Simulation summary

At the r2SCAN+rVV10 level, monoclinic UO₂(H₂AsO₄)₂·H₂O in C2/c, #15 shows an E_form of -1.6 eV atom⁻¹.

According to r2SCAN+rVV10, tetragonal PdHg(111) on top of rhombohedral B₆P(10-11) has a d_min (film–substrate) of 2.13 Å and an interfacial dipole shift of -1.13 eV.

At the hybrid DFT (HSE06) level, triclinic Sr₁₀N₄SeS₃ in P1, #1 (-3% biaxial strain in the (010) plane) shows a computed energy band gap of 1.7 eV.

At the DFT (r2SCAN) level, monoclinic Hf₃Sn₂S₈ in C2/m, #12 shows a nearest-neighbour Hf–S distance of 2.50 Å and a nearest-neighbour Sn–S distance of 2.66 Å.

At the r2SCAN with HSE06 band edges level, a bismuth-on-magnesium antisite defect (Bi_{Mg}) in monoclinic BiMgVO₅ in P2₁/c, #14 (in the growth that favours it most) (remark: further charges may be stable) shows a formation energy at the VBM for charge state +1 of -1.91 eV and a formation energy at the VBM for charge state 0 of 2.23 eV.

At the r2SCAN+rVV10 with HSE06 band edges level, cubic PbTe(111) on hexagonal MoSe₂(0001) shows an Ev(PbTe) - Ev(MoSe₂) of 0.806 eV.

At the r2SCAN+rVV10 level, AgCdGaTe3 in Cm shows a root mean square displacement (RMSD) of Ag along the crystallographic a axis at 298 K of 0.177 Å, an RMS atomic displacement (Ag, b axis, 298 K) of 0.192 Å, an rms displacement of Ag along c at 298 K of 0.178 Å, a root mean square displacement (RMSD) of Cd along the crystallographic a axis at 298 K of 0.158 Å, an RMS atomic displacement (Cd, b axis, 298 K) of 0.165 Å and an rms displacement of Cd along c at 298 K of 0.155 Å.

According to r2SCAN+U+rVV10 shifted to the HSE06 gap, brucite-type manganese(II) hydroxide has a direct absorption edge (α = 1 μm⁻¹) of 4.04 eV, a computed absorption onset relative to the band gap of 0.53 eV, a direct absorption edge (α = 10 μm⁻¹) of 5.65 eV, a direct-transition absorption coefficient α(589 nm) of 0.00 per μm and a maximum theoretical PV efficiency for a 0.5-micrometer-thick absorber (direct absorption only) of 0.2 %.

At the DFT (r2SCAN) level, orthorhombic MoGaAl₄ in Cmc2₁, #36 shows a 3p orbital population per Al atom (occupied states) of 2.0 and a DOS-weighted average of E − EF over occupied Al 3p states of -4.29 eV.

According to DFT (r2SCAN), monoclinic Nd₃Pd₅Sn₅ in C2/m, #12 has a N(EF) of 0.39 per eV per atom.

According to hybrid DFT (HSE06), In3GaNPAs2 in Cm (remark: doubtful: it includes the strain energy of another functional's geometry) has an E_form of -0.2 eV atom⁻¹.

According to DFT (r2SCAN), monoclinic Ca₂NiSi₂ in C2/m, #12 has an elastic shear modulus of 34.4 GPa, a Young's modulus of elasticity of 87.7 GPa, a lateral contraction ratio ν of 0.27, a ρ_calc of 3.11 g cm⁻³, a modulus of hydrostatic compression of 62.1 GPa and a universal elastic anisotropy index of 0.56.

According to DFT (r2SCAN), orthorhombic Ba₂Ag₅Al₅ in Pmmm, #47 has a 5p orbital population per Ba atom (occupied states) of 6.0, a DOS-weighted average of E − EF over occupied Ba 5p states of -13.37 eV, a 4d orbital population per Ag atom (occupied states) of 9.8, a DOS-weighted average of E − EF over occupied Ag 4d states of -5.26 eV, a 3p orbital population per Al atom (occupied states) of 2.6 and a DOS-weighted average of E − EF over occupied Al 3p states of -2.73 eV.

At the HSE06 + spin-orbit coupling level, holes in Zr3Sn2S8 in C2/m shows a Seebeck coefficient (1e+18 cm⁻³ doping, 900 K) of 603 μV K⁻¹, a Seebeck coefficient (1e+19 cm⁻³ doping, 900 K) of 454 μV K⁻¹, a Seebeck coefficient (1e+20 cm⁻³ doping, 900 K) of 262 μV K⁻¹ and a Seebeck coefficient (1e+21 cm⁻³ doping, 900 K) of 102 μV K⁻¹.

According to DFT (r2SCAN), monoclinic InPaO₄ in C2/c, #15 has a ρ_calc of 8.81 g cm⁻³, an energy above the convex hull of competing phases of 3 meV/atom and an E_coh per atom of 6.37 eV atom⁻¹.

At the EAM (force field) level, rhombohedral TiCo₂Al₂ in R3m, #160 (remark: doubtful: it relaxed to a cell whose proportions differ from the given one's by over 8%) shows a VRH shear modulus G of 45.15 GPa, a Hill Young's modulus EH of 118.8 GPa, a single-crystal elastic constant C11 of 184.8 GPa, a single-crystal elastic constant C12 of 79.74 GPa, a single-crystal elastic constant C13 of 63.46 GPa and a single-crystal elastic constant C33 of 183.1 GPa.

According to DFT (PBEsol), trigonal SrAl₂C₂ in P-3m1, #164 (+1% biaxial strain in the (0001) plane) has an atomic volume of 14 Å³ per atom.

At the hybrid DFT (HSE06) level, monoclinic Cs₄RuO₅ in C2, #5 shows a computed direct gap Eg^dir of 2.61 eV.

According to r2SCAN with HSE06 band edges, a substitutional carbon impurity at the arsenic site (CAs) in hexagonal CaGa₂As₂ in P6₃/mmc, #194 (in the growth that favours it most) has a midgap formation energy of 1.15 eV.

According to DFT (r2SCAN), Ti2NbZn3 in P4/mmm has an interband ε2 at 3 eV of 17 and an interband ε2 at 5 eV of 5.2.

At the hybrid DFT (HSE06) level, monoclinic Rb₂K₃AtO₆ in C2/m, #12 shows a computed energy band gap of 2.6 eV.

At the GW (G0W0@HSE06) level, CuNi3O4 in Cmmm shows a VBM quasiparticle weight Z of 0.77 and a QP weight at the CBM of 0.73.

At the r2SCAN+rVV10 shifted to the HSE06 gap level, triclinic C₇H₁₆AgB₁₁N₄ in P-1, #2 shows a zero-frequency electronic refractive index of 1.74, an ε∞ of 3.01, a RI at 589 nm of 1.76, a long-wavelength birefringence of 0.058, a birefringence at 589 nm of 0.062 and an Abbe value of 46.

At the DFT (r2SCAN) level, tetragonal La₂Si in I4/mcm, #140 shows an atomic volume of 31 Å³ per atom.

According to DFT (r2SCAN), monoclinic Sr₃Ca₂Rh₂ in C2/m, #12 has a σ_abs/V for a small spherical nanoparticle in water at λ = 400–700 nm of 29 μm²/μm³ and a σ_abs/V for a small spherical nanoparticle in water at λ = 700–1350 nm of 7.6 μm²/μm³.

According to DFT (r2SCAN), monoclinic Li₄IrO₄ in C2/m, #12 (remark: not the ground state) has a magnetic moment of 0.3 Bohr magnetons per atom.

At the r2SCAN + spin-orbit coupling level, electrons in HgZnTe2 in Pmn21 (remark: The undoped crystal's own electrons and holes change the coefficient by 10 μV/K or more up to 10¹⁸ per cm³ at 900 K, and the second set's often at heavier doping and lower temperature too. Those values hang on the gap, and on giving electrons and holes the same relaxation time. r2SCAN usually makes a gap too narrow. HSE06 gives these bands a gap of 0.72 eV) shows a (PF/τ)_max (300 K) of 0.80 ×10¹⁰ W/(m K² s), a (PF/τ)_max (600 K) of 2.3 ×10¹⁰ W/(m K² s) and a (PF/τ)_max (900 K) of 6.3 ×10¹⁰ W/(m K² s).

At the DFT (PBEsol) level, orthorhombic Ca₂Zn₂Al in Immm, #71 shows a B0 of 48 GPa.

At the DFT (PBEsol) level, monoclinic PbNb₂O₆ (lead metaniobate) in C2/m, #12 shows a B0 of 95 GPa.

At the HSE06 + spin-orbit coupling level, electrons in Ru2Ge3 in P-4c2 shows a Seebeck coefficient (1e+18 cm⁻³ doping, 900 K) of 213 μV K⁻¹, a Seebeck coefficient (1e+19 cm⁻³ doping, 900 K) of -504 μV K⁻¹, a Seebeck coefficient (1e+20 cm⁻³ doping, 900 K) of -416 μV K⁻¹ and a Seebeck coefficient (1e+21 cm⁻³ doping, 900 K) of -220 μV K⁻¹.

According to TM, SrCuAsF in P4/nmm (remark: doubtful: it includes the strain energy of another functional's geometry) has an E_form of -1.8 eV atom⁻¹.

According to DFT (r2SCAN), the (100) surface of MgZn3Se4 in Pmn21 has a specific surface energy of 0.4 J/m^2.